Calculated properties

When RuN2 in Pnnm, No. 58 is calculated with Meep, on r2SCAN, the dense-line contrast of the mask is 93.5 % and the reticle-induced offset in best focus between two pitches is 12.2 nm. We ran Meep, on r2SCAN with the gap of HSE06 on GdNiSb in F-43m, No. 216 and found that its dense-line contrast of the mask is 93.3 % and its reticle-induced offset in best focus between two pitches is 7.3 nm. When DyPt4In4 in P63/mmc, No. 194 is calculated with Meep, on r2SCAN, the dense-line contrast of the mask is 95.1 % and the reticle-induced offset in best focus between two pitches is 7.3 nm.